When Mn2Rh9Zn (space group P4/mmm) is calculated with r2SCAN meta-GGA, the size of the Zn NMR quadrupolar coupling CQ is 0.921 MHz and the Zn NQR frequency ν_NQR (highest line) is 0.273 MHz.
When RaCrN3 (space group P21/m, #11) is calculated with r2SCAN + spin-orbit coupling, the magnetic anisotropy constant K is 0.12 MJ/m³, the magnetic anisotropy energy (MAE) is 0.058 meV per magnetic atom and the μ₀M_spin is 0.15 T.